Computed values

crystal, space group, method, remark, result
Bi2CuO4, P4/ncc, r2SCAN meta-GGA, -, volume of the unit cell 422.2 Å³; number of atoms in the cell 28; volume per atom 15.08 Å³
Zn₅HgS₆, P3m1, SevenNet-0 (machine-learned potential), -, unit-cell volume 255.0 Å³; number of atoms in the cell 12
Hf2Pt3Zn, P-3m1, r2SCAN meta-GGA, -, unit-cell volume (Z = 1) 102.7 Å³
Ca₆N₂Te₃, R-3c, r²SCAN+rVV10, -, cell volume V (hexagonal axes) 1621 Å³; number of formula units Z 6
BaAu₂Bi₂, P2₁/m, PET-OMat-S (machine-learned potential), -, volume of the conventional unit cell 298.0 Å³; number of formula units Z 2
YZrZn2, P4/mmm, MACE-MPA-0 (machine-learned potential), -, unit cell volume (Z = 1) 81.66 Å³; volume per atom 20.41 Å³
VW, Fd-3m, r2SCAN meta-GGA, -, volume of the conventional unit cell 233.2 Å³; number of formula units Z 8
γ-molybdenum monocarbide, -, r2SCAN meta-GGA, -, volume of the conventional unit cell 20.70 Å³; number of formula units Z 1; volume per atom 10.35 Å³
CsTl₄Cl₅, P4/mmm, r²SCAN+rVV10, -, unit cell volume (10 atoms) 285.7 Å³
Pd₃Au₂, C2/m, r2SCAN meta-GGA, -, cell volume V 159.6 Å³; number of formula units Z 2
SrHg₃Ge, P4/nmm, r2SCAN meta-GGA, -, unit cell volume (10 atoms) 257.0 Å³
In4AlN3P2, R3m, PET-OMat-S (machine-learned potential), -, unit-cell volume (hexagonal axes) 556.5 Å³; number of atoms in the cell 30; volume per atom 18.55 Å³
InSc2BSb4, P-4m2, r2SCAN meta-GGA, -, unit-cell volume 245.9 Å³; number of atoms in the cell 8
SrNi₂GaSi, P4/nmm, DFT (PBEsol), -, unit cell volume (10 atoms) 164.3 Å³
vacancy-ordered double perovskite cesium hexachlorostannate(IV), Fm-3m, DFT (PBEsol), -, unit cell volume 1108 Å³; number of formula units Z 4
Na₃CrO₄, I-42m, CHGNet 0.3.0 (machine-learned potential), -, volume of the unit cell (16 atoms) 230.0 Å³
TaNiGa, Cmcm, r2SCAN meta-GGA, -, cell volume V (Z = 8) 330.0 Å³
Fe3GaC, Pm-3m, r2SCAN meta-GGA, doubtful, unit cell volume (5 atoms) 55.05 Å³
Gd₂Au₂Pb, P4/mbm, PBE+U, -, unit cell volume (Z = 2) 252.5 Å³
BaHfSb2O8, C2/m, mBEEF, -, volume of the conventional unit cell (24 atoms) 423.5 Å³
MgGePBi, R3m, DFT (PBE), -, unit cell volume (hexagonal axes) 315.9 Å³; number of atoms in the cell 12
In₃GaAlP₅, Cm, GFN1-xTB (tight binding), -, unit-cell volume 485.5 Å³; number of formula units Z 2
Yb2AlSi2, Immm, r2SCAN meta-GGA, -, volume of the unit cell (Z = 2) 202.3 Å³
TiV3Ru4, P4/mmm, HSE06 hybrid DFT, -, unit cell volume (Z = 1) 106.8 Å³